We ran DFT (r2SCAN) on TiFe2Ga5 (I4/mmm) and found that its volume of the conventional unit cell is 226.2 Å³ and its number of atoms in the cell is 16.

When FeCo3Pt4Ni6 (Pm) is calculated with MACE-MPA-0 (machine-learned potential), the unit cell volume is 179.1 Å³ and the number of formula units Z is 1.

When CuZnGe3P5 (P1) is calculated with r2SCAN+rVV10, the unit cell volume (10 atoms) is 192.5 Å³.

When cubic ZrO2 is calculated with DFT (r2SCAN), the unit-cell volume (Z = 4) is 131.8 Å³.

We ran r2SCAN+SOC on MoTi5N6 (P4/mmm) and found that its volume of the unit cell is 115.0 Å³ and its number of atoms in the cell is 12.

We ran PET-OMat-S (machine-learned potential) on LaAgZn2 (Fm-3m) and found that its unit cell volume (16 atoms) is 338.8 Å³.

When Cd2TeSe (P-4m2) is calculated with HSEsol, the unit cell volume (4 atoms) is 123.5 Å³.

We ran DFT (r2SCAN) on YNi2CuGa4 (R-3m) and found that its conventional cell volume (hexagonal axes, 24 atoms) is 366.9 Å³.

We ran DFT (r2SCAN) on AgP2 (P21/c) and found that its conventional cell volume is 227.4 Å³ and its number of formula units Z is 4.

When ScRh2Ag (P4/mmm) is calculated with DFT (r2SCAN), the cell volume V is 62.58 Å³ and the number of atoms in the cell is 4.

We ran DFT (PBE) on SmMn4GeSi (Pnnm) and found that its cell volume is 408.5 Å³ and its number of formula units Z is 4.

We ran hybrid DFT (HSE06) on Ca2HgZn3O6 (P3m1) and found that its conventional cell volume is 176.6 Å³ and its number of formula units Z is 1.

When alpha-Ca(BH4)2 (Fddd) is calculated with DFT (r2SCAN), the unit-cell volume is 834.2 Å³ and the number of atoms in the cell is 88.

When ScTiGeN (P-3m1) is calculated with SCAN+rVV10, the unit cell volume (8 atoms) is 110.8 Å³.

We ran DFT (PBEsol) on Y2O3 (P42/nnm) and found that its unit cell volume is 147.5 Å³, its number of formula units Z is 2 and its volume per atom is 14.75 Å³.

When Cs3BrI2 (P4/mmm) is calculated with DFT (LDA), the cell volume (6 atoms) is 245.1 Å³.

When Tb5O4I3Cl4 (P3) is calculated with r2SCAN+rVV10, the volume of the unit cell is 841.0 Å³ and the number of atoms in the cell is 32.

We ran DFT (r2SCAN) on Na2LaYTe3S (Pm) and found that its unit cell volume is 249.5 Å³, its number of atoms in the cell is 8 and its volume per atom is 31.19 Å³.

When Ta2WPt (Ama2) is calculated with PET-OMAD-S (machine-learned potential), the conventional cell volume is 262.5 Å³, the number of formula units Z is 4 and the volume per atom is 16.41 Å³.

We ran DFT (r2SCAN) on Mo3Rh2Co (P-6m2) and found that its conventional cell volume is 84.57 Å³ and its number of atoms in the cell is 6.

We ran DFT (PBEsol) on CoFe6 (R-3m) and found that its unit cell volume (hexagonal axes, Z = 3) is 206.7 Å³.

When MoIr (P-6m2) is calculated with DFT (PBEsol), the unit cell volume is 29.06 Å³ and the number of atoms in the cell is 2.

We ran r2SCAN+rVV10 on Y2S3 (Pbcn) and found that its volume of the conventional unit cell is 484.0 Å³ and its number of atoms in the cell is 20.

When WCoAs (P4/nmm) is calculated with DFT (LDA), the unit cell volume (6 atoms) is 78.27 Å³.

We ran DFT (r2SCAN) on LuRuB2 (Pnma) and found that its unit cell volume is 190.6 Å³, its number of atoms in the cell is 16 and its volume per atom is 11.91 Å³.

When TiAgCuRu (P4mm) is calculated with DFT (r2SCAN), the volume of the unit cell is 58.33 Å³, the number of formula units Z is 1 and the volume per atom is 14.58 Å³.

When Ca2TiPb3O10 (P-1) is calculated with DFT (PBEsol), the volume of the unit cell is 218.3 Å³, the number of atoms in the cell is 16 and the volume per atom is 13.65 Å³.

When Pt3Cu (P63/mmc) is calculated with EAM (force field), the cell volume is 112.2 Å³ and the number of atoms in the cell is 8.

We ran HSEsol on Ga3NSb2 (I-4m2) and found that its unit cell volume is 255.2 Å³, its number of atoms in the cell is 12 and its volume per atom is 21.27 Å³.

We ran DFT (r2SCAN) on RbCu3O2 (P-3m1) and found that its cell volume V (Z = 1) is 116.6 Å³ and its volume per atom is 19.44 Å³.

We ran MEAM (force field) on Ir and found that its unit cell volume is 56.62 Å³, its number of atoms in the cell is 4 and its volume per atom is 14.16 Å³.

We ran hybrid DFT (HSE06) on LiNiO2 (P21/c) and found that its volume of the unit cell is 66.46 Å³ and its number of formula units Z is 2.